First-principles data

With DFT (PBEsol), we obtain for the (010) facet of In$_{2}$Au$_{2}$Sn in P2$_{1}$/m (4.7-Å-thick slab) a work function of 4.34 eV.

With r2SCAN meta-GGA, we obtain for the (001) surface of Ni7GeN in Pmma a work function of 4.97 eV.

With DFT (PBEsol), we obtain for a neutral In vacancy in a sheet of InSb2Te4 (28-atom cell) a work function of 4.56 eV.

Calculations on the (40-1) facet of V$_{7}$W$_{2}$Mo$_{2}$ in C2/m with r2SCAN meta-GGA yield a work function of 3.97 eV.

With DFT (PBEsol), we obtain for the (10-10) facet of MgCu$_{5}$ in R32 (3.9-Å-thick slab) a work function of 4.01 eV.

With r2SCAN meta-GGA, we obtain for the (20-1) facet of Ta$_{12}$NbO$_{33}$ in C2 (terminated by O over O (out of TaO), O, Nb and TaO) a work function of 6.86 eV.

With r2SCAN meta-GGA, we obtain for the (001) facet of Mn$_{2}$Pd$_{3}$ in I4/mmm a work function of 4.60 eV.

With DFT (PBEsol), we obtain for the (110) facet of Y$_{5}$RuIr$_{4}$ in P4/mmm (4.8-Å-thick slab) a work function of 3.29 eV.

Calculations on the (100) facet of ordered Ag$_{2}$Te$_{2.5}$S$_{0.5}$ in Pmmn with r2SCAN meta-GGA yield a work function of 5.10 eV.

With r2SCAN meta-GGA, we obtain for the (100) facet of Zr$_{5}$Al$_{3}$ in I4/mcm (terminated by Zr over Al) a work function of 3.83 eV. In experiments on Zr5Al3 (phase not stated), the work function is 3 eV (1550 K, approximate).

Calculations on the (100) facet of PdAgF$_{4}$ in C2/m (3.6-Å-thick slab) with DFT (PBEsol) yield a work function of 6.27 eV.

With r2SCAN meta-GGA, we obtain for a (010)-oriented film of diniobium carbide (Nb$_{2}$C) (thickness ≈ 8 Å) a work function of 3.28 eV.

With r²SCAN+rVV10, we obtain for the (001) surface of SiTe3 in Pnma (ending in 2 Te (out of SiTe3) over SiTe (out of SiTe3) and SiTe3) a work function of 4.72 eV.

Calculations on the (001) facet of CaPdPtGe$_{2}$ in P4/nmm (terminated by Ca over Pt) with r2SCAN meta-GGA yield a work function of 2.23 eV.

Calculations on the (150) facet of CaLaGe$_{3}$ in Cmcm with DFT (PBEsol) yield a work function of 3.13 eV.

Calculations on a (100)-oriented film of SrPd$_{4}$Si$_{4}$ (around 8 Å in thickness, indices relative to the ordered structure's axes) with SG4 yield a work function of 4.07 eV.

With r2SCAN meta-GGA, we obtain for the (0001) facet of Ba$_{2}$PbSbO$_{6}$ in R-3 a work function of 3.58 eV.

Calculations on a (101) film of PtSi (about 8 Å thick, with Ni for the outermost Pt) with optB86b-vdW yield a work function of 4.69 eV.

Calculations on the (151) surface of MgPd3Sn in Cmcm with r2SCAN meta-GGA yield a work function of 4.43 eV.

With r2SCAN meta-GGA, we obtain for the (0001) surface of Zr11N12 in R-3m a work function of 5.83 eV.

Calculations on the (101) facet of Y$_{2}$Ga in Pnma with r²SCAN+rVV10 yield a work function of 3.30 eV.

Calculations on a (10-11)-oriented film of CoPt$_{4}$ (approx. thickness: 7 Å, orientation: {733} (parent cubic basis)) with r2SCAN meta-GGA yield a work function of 5.51 eV.

Calculations on the (11-1) surface of Fe6Ga5 in C2/m (ending in half a plane of Fe over Ga) with r2SCAN meta-GGA yield a work function of 4.40 eV.

Calculations on the (11-20) surface of BaSrF2 in R-3m (11.0 Å film) with DFT (PBEsol) yield a work function of 2.18 eV.